Simulation summary

According to r2SCAN+rVV10, Tl2Ag2SnTe4 (space group P2/c) has a calculated electronic band gap of 0.1 eV.